formula, symmetry, case, functional, remark, result
orthorhombic WPd2, "Immm, orthorhombic", "+3% biaxial strain in the (001) plane, other dimensions held", PET-MAD-S 1.6 (machine-learned potential), -, energy relative to the unstrained structure 42.64 meV/atom; average in-plane stress (tensile positive) 14.27 GPa
monoclinic Y2(SO4)3, "C2/c, monoclinic", -, r²SCAN shifted to the HSE06 gap, -, "index of refraction at 589 nm for light polarized 4° from the c-axis 1.64; refractive index along the b axis at 589 nm 1.67; refractive index (589 nm, nearly ⊥ bc plane) 1.67"
Y3MnRh8, R3m, -, r²SCAN, -, Y 4d electron count per atom (filled states) 2.0; band center ε_4d − E_F of occupied Y states -2.59 eV; Mn 3d electron count per atom (filled states) 5.4; band center ε_3d − E_F of occupied Mn states -3.56 eV; Rh 4d electron count per atom (filled states) 8.3; band center ε_4d − E_F of occupied Rh states -2.57 eV
monoclinic Bi2Se3, "P21/m, monoclinic", -, r²SCAN+rVV10, -, Bi 6s electron count per atom (filled states) 2.0; normalized first moment of the occupied Bi 6s projected density of states about the VBM -10.30 eV; Bi 6p electron count per atom (filled states) 2.3; Se 4p electron count per atom (filled states) 4.5; normalized first moment of the occupied Se 4p projected density of states about the VBM -2.20 eV
AlSb(110)/Ca3BiN(110) stack, -, -, r²SCAN+rVV10, -, shortest distance across the interface 3.00 angstrom
Al2.5Co1.5C3, "R-3m, rhombohedral", randomly substituted solid solution, r²SCAN, "One of its two starts of the spins gave no result, and may have been far lower, so its energies are only upper limits", avg. NN spacing (Al–C) 2.04 angstrom; avg. NN spacing (Co–C) 2.00 angstrom
AgNi(SO4)2, P-1, "(10-2) surface, ending in O over O, from the bulk band edges", HSE06, -, surface ionisation energy 8.67 eV
Al0.8Si0.2O0.64N0.64/GaN interface, -, -, r²SCAN with hybrid band edges, a learned potential made the glass, valence-band offset ΔE_v (barrier for holes) -0.166 eV
trigonal TaCr3Al2C2, "P3m1, trigonal", -, r²SCAN, -, calculated E_gap with SO coupling 0.00 eV
YPtAs, P63/mmc, holes, r²SCAN+SOC, "The undoped crystal's own electrons and holes change the coefficient by 10 μV/K or more up to 10²¹ per cm³ at 300 K, up to 10²¹ at 600 K and up to 10²¹ at 900 K, and the second set's often at heavier doping and lower temperature too. Those values, of which some even have their sign reversed, hang on the overlap, and on giving electrons and holes the same relaxation time. r2SCAN can close a real gap", thermopower at 300 K for a doping level of 1e+19 cm⁻³ -8 μV K⁻¹; thermopower at 300 K for a doping level of 1e+20 cm⁻³ -8 μV K⁻¹; thermopower at 300 K for a doping level of 1e+21 cm⁻³ -10 μV K⁻¹
triclinic In2Ti3S6, "P-1, triclinic", -, HSE06, -, calculated minimum direct energy gap 0.61 eV
ZrPd15Bi4, P4/mmm, -, r²SCAN, -, mean atoms-in-molecules (AIM) basin volume for Zr 12.5 Å3; mean atoms-in-molecules (AIM) basin volume for Pd 16.8 Å3; mean atoms-in-molecules (AIM) basin volume for Bi 19.0 Å3
rhombohedral WGa12Al6, "R-3, rhombohedral", -, r²SCAN, -, real permittivity ε′ at 633 nm -17; imaginary relative permittivity (2nk) at 633 nm 35
Ruddlesden-Popper Sr2TiO4, "I4/mmm, tetragonal", -, r²SCAN shifted to the HSE06 gap, -, refractive index perpendicular to the c axis at 589 nm 2.10; refractive index n in the crystallographic c direction at λ = 589 nm 2.13
trigonal In4Al2PAs5, "P3m1, trigonal", -, PET-OMAD-S (machine-learned potential), -, lowest optical-branch frequency at the BZ center (negative for an imaginary mode) 29.64 1/cm
ZrSe2(0001)/CaWO4(112) stack, -, -, r²SCAN+rVV10, -, work of interfacial separation 0.27 J m-2; shortest distance across the interface 2.86 angstrom; interfacial dipole energy -0.08 eV
monoclinic BaCuCoF6(100), "C2, monoclinic", 11.2 Å film, PBEsol, -, surface energy γ 0.36 J m-2
Cs2CaMnBr6, P-3m1, -, r²SCAN+U+rVV10, -, mean atoms-in-molecules (AIM) basin volume for Cs 40.0 Å3; mean atoms-in-molecules (AIM) basin volume for Ca 13.0 Å3; mean atoms-in-molecules (AIM) basin volume for Mn 12.2 Å3; mean atoms-in-molecules (AIM) basin volume for Br 39.2 Å3
CsPbHoBr6, P312, -, r²SCAN+rVV10, -, in-plane (ab) electron effective mass 1.4 m_e; electron effective mass along [001] 2.2 m_e
SrCa2Ga4, Immm, +2.4% biaxial strain in the (001) plane, r²SCAN, -, lowest optical-branch frequency at the BZ center (negative for an imaginary mode) 66.91 1/cm
monoclinic Th2Re2Si2C, "C2/m, monoclinic", -, r²SCAN, -, elastic modulus c46 -1.6 GPa
SrCu2Ga, P63/mmc, -, r²SCAN, -, unscreened Drude plasma frequency ħω_p 5.74 eV; unscreened plasma energy (minimum over polarisation directions) 2.52 eV; lowest bulk plasmon energy 3.25 eV; spectral width of the transmission window above the plasmon 0.00 eV; quasi-static Q_LSPR (−ε_1/ε_2) at 633 nm 0.82; total solar absorptance of an opaque surface 34 %
ScP on top of 6H-SiC(000-1), -, -, r²SCAN with HSE06 band edges, this method failed its lab check, barrier height Φ_Bn 1.84 eV; barrier height Φ_Bp 1.07 eV
kotulskite (PdTe), "P63/mmc, hexagonal", -, r²SCAN, -, λ at the reflectance dip 720 nm; R at the reflectance dip 73 %